{"formula": "orthorhombic Sc5CP2", "sg": "Pbam, orthorhombic", "case": "(100)-oriented surface, top layer Sc, then Sc and P", "xc": "r2SCAN", "E_surf [J/m^2]": 1.04}
{"formula": "La2SnO5", "sg": "Pnma", "case": "(010) surface", "xc": "r2SCAN", "E_surf [J/m^2]": 0.96}
{"formula": "trigonal GaCo4Fe", "sg": "P3m1, trigonal", "case": "(0001)-oriented surface", "xc": "r2SCAN", "E_surf [J/m^2]": 2.13}
{"formula": "LiTaNb2N4", "sg": "Pnnm", "case": "(100) surface", "xc": "r2SCAN", "E_surf [J/m^2]": 2.36}
{"formula": "tetragonal VHfGe", "sg": "I4/mmm, tetragonal", "case": "(112)-oriented surface", "xc": "PBEsol", "E_surf [J/m^2]": 2.15}
{"formula": "vasilite (Pd16S7)", "case": "(110)-oriented surface", "xc": "r2SCAN", "E_surf [J/m^2]": 1.07}
{"formula": "orthorhombic PtLaSi2", "sg": "Cmcm, orthorhombic", "case": "(131)-oriented surface", "xc": "r2SCAN", "E_surf [J/m^2]": 1.26}
{"formula": "stannite Cu2HgGeTe4", "sg": "I-42m", "case": "(101) surface, ending in half a plane of Hg over Te", "xc": "r2SCAN+rVV10", "E_surf [J/m^2]": 0.50}